Calculated properties

## MgS₂O₇ [#5]
the Bethe-Salpeter equation (on r²SCAN's bands) results
lowest singlet exciton binding energy from the Bethe–Salpeter equation: 2.010 eV
energy offset ΔE of the lowest optically bright exciton from the lowest singlet state: 879 meV
splitting between the lowest singlet and the first non-dark singlet: 424 meV
total oscillator strength of the lowest bright exciton: 0.18 per nm³
oscillator strength of the first bright exciton along its strongest polarization direction: 0.6 per nm³
singlet–triplet energy gap ΔEST: 370.4 meV

## YN₃H₆ [#173]
the Bethe-Salpeter equation (on r²SCAN's bands) results
lowest singlet exciton binding energy from the Bethe–Salpeter equation: 0.782 eV
energy offset ΔE of the lowest optically bright exciton from the lowest singlet state: 3 meV
splitting between the lowest singlet and the first non-dark singlet: 3 meV
total oscillator strength of the lowest bright exciton: 1.94 per nm³
oscillator strength of the first bright exciton along its strongest polarization direction: 5.8 per nm³
singlet–triplet energy gap ΔEST: 84.0 meV

## K2NiF4-type ZrBa₂O₄
the Bethe-Salpeter equation (on r²SCAN's bands) results
lowest singlet exciton binding energy from the Bethe–Salpeter equation: 0.457 eV
energy offset ΔE of the lowest optically bright exciton from the lowest singlet state: 228 meV
splitting between the lowest singlet and the first non-dark singlet: 95 meV
total oscillator strength of the lowest bright exciton: 0.85 per nm³
oscillator strength of the first bright exciton along its strongest polarization direction: 1.3 per nm³
singlet–triplet energy gap ΔEST: 6.6 meV

## vacancy-ordered double perovskite Cs2PtCl6 [Fm-3m]
the Bethe-Salpeter equation (on r²SCAN's bands) results
lowest singlet exciton binding energy from the Bethe–Salpeter equation: 1.961 eV
energy offset ΔE of the lowest optically bright exciton from the lowest singlet state: 1572 meV
total oscillator strength of the lowest bright exciton: 1.01 per nm³
singlet–triplet energy gap ΔEST: 341.3 meV